Computed values

* Mg4Sb2O9 [P-3c1]: DFT-r2SCAN energy above the ground-state hull 0.0 meV atom⁻¹, cohesive energy 4.87 eV atom⁻¹, crystallographic density Dx 4.98 g/cm³, formation enthalpy with spin-orbit coupling -2.370 eV atom⁻¹